{"compound": "Pb4As2S5Te2", "space_group": "R-3m", "method": "r²SCAN+rVV10", "volume of the conventional unit cell (hexagonal axes) [Å³]": 1015, "number of atoms in the cell": 39}
{"compound": "SrPtO3", "space_group": "R-3, no. 148", "method": "r2SCAN", "volume of the conventional unit cell (hexagonal axes) [Å³]": 422.4, "number of atoms in the cell": 30}
{"compound": "BaSrH4", "space_group": "P4/mmm", "method": "r2SCAN", "volume of the conventional unit cell [Å³]": 113.4, "number of formula units Z": 1, "volume per atom [Å³]": 18.90}
{"compound": "NaGdI4", "space_group": "P2/m, no. 10", "method": "r2SCAN", "volume of the conventional unit cell (6 atoms) [Å³]": 254.0}